DFT results

r2SCAN+U predicts that TiVO4 (C2/m) (300 K) has a median heat-carrier MFP of 45 nm, a median group velocity vg of the heat carriers of 3.7 km s⁻¹ and a median relaxation time τ of the heat carriers of 9.5 ps. DFT-r2SCAN gives Sr3MgPtO6 (R-3c) (300 K) a median heat-carrier MFP of 28 nm, a median group velocity vg of the heat carriers of 3.0 km s⁻¹ and a median relaxation time τ of the heat carriers of 7.2 ps. r2SCAN+rVV10 predicts that KNdTe2 (R-3m) (300 K) has a median heat-carrier MFP of 20 nm, a median group velocity vg of the heat carriers of 1.4 km s⁻¹ and a median relaxation time τ of the heat carriers of 13 ps. DFT-r2SCAN predicts that KBaB5O9 (P21/c) (600 K) has a median heat-carrier MFP of 3.0 nm, a median group velocity vg of the heat carriers of 2.0 km s⁻¹ and a median relaxation time τ of the heat carriers of 1.7 ps. DFT-r2SCAN predicts that Li8SiO6 (P63cm) (300 K) has a median heat-carrier MFP of 31 nm, a median group velocity vg of the heat carriers of 5.1 km s⁻¹ and a median relaxation time τ of the heat carriers of 5.8 ps. r2SCAN+U gives rhodonite (MnSiO3) (300 K) a median heat-carrier MFP of 16 nm, a median group velocity vg of the heat carriers of 2.8 km s⁻¹ and a median relaxation time τ of the heat carriers of 4.3 ps. r2SCAN+rVV10 predicts that CdZnSn2As4 (I-4) (600 K) has a median heat-carrier MFP of 120 nm, a median group velocity vg of the heat carriers of 2.2 km s⁻¹ and a median relaxation time τ of the heat carriers of 49 ps. DFT-r2SCAN gives AlCr3VS8 (R3m) (600 K) a median heat-carrier MFP of 38 nm, a median group velocity vg of the heat carriers of 3.3 km s⁻¹ and a median relaxation time τ of the heat carriers of 10 ps. DFT-r2SCAN predicts that BaGeTeO6 (P-31c) (300 K) has a median heat-carrier MFP of 25 nm, a median group velocity vg of the heat carriers of 2.7 km s⁻¹ and a median relaxation time τ of the heat carriers of 11 ps. DFT-r2SCAN gives Zr3Pd4Bi2Sb2 (I-42m) (at 600 K) a median heat-carrier MFP of 52 nm, a median group velocity vg of the heat carriers of 2.0 km s⁻¹ and a median relaxation time τ of the heat carriers of 20 ps. r2SCAN+U gives NiSeO2 (P1) (600 K) a median heat-carrier MFP of 15 nm, a median group velocity vg of the heat carriers of 2.4 km s⁻¹ and a median relaxation time τ of the heat carriers of 5.2 ps. r2SCAN+rVV10 predicts that BaGaAlTe4 (P4/nbm) (300 K) has a median heat-carrier MFP of 38 nm, a median group velocity vg of the heat carriers of 1.6 km s⁻¹ and a median relaxation time τ of the heat carriers of 23 ps.